When AgIn5 [I4/mcm] is calculated with r²SCAN+D3(BJ), the unit cell volume is 583.5 Å³ and the number of formula units Z is 4.
When YB$_{6}$ [Pm$\bar{3}$m, no. 221] is calculated with r²SCAN+D4, the unit cell volume (Z = 1) is 67.83 Å³ and the volume per atom is 9.690 Å³.
We ran DFT (PBEsol) on B2 YZn and found that its unit cell volume (Z = 1) is 43.56 Å³.
When orthorhombic Sr₄SeTeS₂ [Cmmm, #65] is calculated with DFT (PBEsol), the unit cell volume is 478.8 Å³, the number of formula units Z is 2 and the volume per atom is 29.93 Å³.
We ran r²SCAN+D3(BJ) on C$_{22}$H$_{32}$S$_{4}$ [P$\bar{1}$, no. 2] and found that its unit cell volume is 510.0 Å³ and its number of formula units Z is 1.
When CoRu [R$\bar{3}$m, no. 166] is calculated with DFT (PBEsol) (remark: not the ground state), the unit cell volume (hexagonal axes) is 71.09 Å³ and the number of formula units Z is 3.
When Sc$_{2}$FeSn$_{4}$Ge$_{2}$ [I4/mmm, no. 139] is calculated with DFT (PBEsol), the unit cell volume is 374.1 Å³ and the number of formula units Z is 2.
When calcite (CaCO$_{3}$) is calculated with HSE06 hybrid DFT, the unit cell volume (hexagonal axes) is 373.4 Å³ and the number of atoms in the cell is 30.
We ran r2SCAN meta-GGA on Ti2CoCu [P4/mmm] and found that its unit cell volume is 54.05 Å³ and its number of formula units Z is 1.
When CsGeClI$_{2}$ [P4/mmm, no. 123] is calculated with rev-vdW-DF2, the unit cell volume is 193.2 Å³ and the number of atoms in the cell is 5.
When rhombohedral Bi [R$\bar{3}$m, no. 166] is calculated with PET-OMat-S (machine-learned potential), the unit cell volume (hexagonal axes, 6 atoms) is 220.1 Å³ and the volume per atom is 36.68 Å³.
When GaAlN$_{2}$ [Pmmn, no. 59] is calculated with WC, the unit cell volume is 71.30 Å³ and the number of formula units Z is 2.